Rb2CaNiH6 (Fm-3m) was studied in DFT (r2SCAN), where its volume of the unit cell equals 555.6 Å³ and its number of formula units Z equals 4.

Within PET-MAD-S 1.6 (machine-learned potential), Hf5Pt3 (P-4m2) is found to have a volume of the unit cell (8 atoms) of 148.1 Å³ and a volume per atom of 18.51 Å³.

Within Stillinger-Weber (force field), HgZn3STe3 (R3m) is found to have a volume of the unit cell (hexagonal axes) of 650.3 Å³ and a number of formula units Z of 3.

Y2NiIn (P4/mmm) was studied in rMS-RPBEl, where its volume of the unit cell equals 92.48 Å³ and its number of formula units Z equals 1.

Ba4GaO (P21/m) was studied in rev-vdW-DF2, where its volume of the unit cell (12 atoms) equals 470.3 Å³.

barium zirconate (BaZrO3) (Imma) was studied in DFT (r2SCAN), where its volume of the unit cell equals 297.4 Å³ and its number of atoms in the cell equals 20.

Ag2CdSnS2Se2 (P1) was studied in hybrid DFT (HSE06), where its volume of the unit cell (24 atoms) equals 636.4 Å³.

K4P3 (Cmcm) was studied in DFT-PBE, where its volume of the unit cell equals 867.5 Å³, its number of formula units Z equals 4 and its volume per atom equals 30.98 Å³.

Within DFT-PBEsol, MgAg2SiSSe3 (Cm) is found to have a volume of the unit cell (Z = 2) of 378.0 Å³.

CuAl4 (I4/mmm) was studied in DFT (LDA), where its volume of the unit cell (Z = 2) equals 144.5 Å³ and its volume per atom equals 14.45 Å³.

Heusler NbCo2Al (Fm-3m) was studied in DFT-PBEsol, where its volume of the unit cell (Z = 4) equals 204.4 Å³ and its volume per atom equals 12.77 Å³.

Within DFT-PBEsol, Y2Ni8SiGe (Immm) is found to have a volume of the unit cell of 320.0 Å³, a number of formula units Z of 2 and a volume per atom of 13.33 Å³.

Within hybrid DFT (HSE06), LaF3 (P63/mmc) is found to have a volume of the unit cell (8 atoms) of 110.3 Å³.

Within r²SCAN+rVV10, In3Ga2P5 (I-4m2) is found to have a volume of the unit cell of 464.6 Å³, a number of formula units Z of 2 and a volume per atom of 23.23 Å³.

Within DFT (r2SCAN), NaLiBe2F6 (C2/c) is found to have a volume of the unit cell of 437.6 Å³ and a number of formula units Z of 4.

Within DFT (r2SCAN), Ti8Co3Ag (P4/mmm) is found to have a volume of the unit cell (12 atoms) of 181.2 Å³.